Simulation summary

KGeAs (space group P6$_{3}$mc, no. 186) by DFT-r2SCAN -> unit-cell volume 163.4 Å³, number of formula units Z 2
monoclinic Na$_2$Te$_3$U (space group C2/m) by r2SCAN+rVV10 -> unit-cell volume 763.7 Å³, number of atoms in the cell 24, volume per atom 31.82 Å³
BeCl$_{2}$ (space group P-3m1, no. 164) by MACE-MPA-0+D3(BJ) (machine-learned potential) -> unit-cell volume 54.80 Å³, number of atoms in the cell 3
SrZnAl (space group C2/m, no. 12) by DFT-r2SCAN -> unit-cell volume 292.9 Å³, number of atoms in the cell 12, volume per atom 24.41 Å³
15R-ZnS by PET-OMat-S (machine-learned potential) -> unit-cell volume (hexagonal axes, 30 atoms) 606.5 Å³, volume per atom 20.22 Å³
Li2CaMgCl6 (space group R3) by DFT-PBEsol -> unit-cell volume (hexagonal axes) 632.0 Å³, number of atoms in the cell 30, volume per atom 21.07 Å³
bcc Au by DFT (LDA) -> unit-cell volume 33.20 Å³, number of atoms in the cell 2
PbHgSTe (space group Cm, no. 8) by vdW-DF3-opt2 -> unit-cell volume (16 atoms) 461.1 Å³
LaIr (space group P6$_{3}$/mmc, no. 194) by HSEsol -> unit-cell volume 97.06 Å³, number of atoms in the cell 4
RuRhAl$_{2}$ (space group P4/mmm, no. 123) by DFT-r2SCAN -> unit-cell volume 52.84 Å³, number of formula units Z 1
HfPd (space group Pmma, no. 51) by r2SCAN+rVV10 -> unit-cell volume 71.72 Å³, number of formula units Z 2, volume per atom 17.93 Å³
MgInBi (space group Pnma, no. 62) by PET-OMat-S (machine-learned potential) -> unit-cell volume (Z = 4) 354.2 Å³
Zr$_{2}$CH$_{2}$ (space group P-3m1, no. 164) by optB86b-vdW -> unit-cell volume 53.15 Å³, number of atoms in the cell 5
Ba$_{2}$Pt$_{2}$Ga$_{2}$SnPbGe$_{2}$ (space group C2, no. 5) by optB88-vdW -> unit-cell volume 499.5 Å³, number of formula units Z 2
CeIrSi (space group I4$_{1}$md, no. 109) by TM -> unit-cell volume (12 atoms) 237.3 Å³
Ba$_{4}$Ge$_{2}$O (space group P2$_{1}$/m, no. 11) by r2SCAN+rVV10 -> unit-cell volume (Z = 2) 473.5 Å³